r²SCAN predicts that SnAs$_3$ [R-3m] has an energy above hull of 0.0 meV/atom, a cohesive energy of 3.01 eV/atom, a states at Fermi level of 0.22 per eV per atom, an unenhanced Sommerfeld coefficient of 2.08 mJ/(mol K²), a density of 5.84 g/cm³ and a formation energy with spin-orbit coupling of -0.038 eV/atom.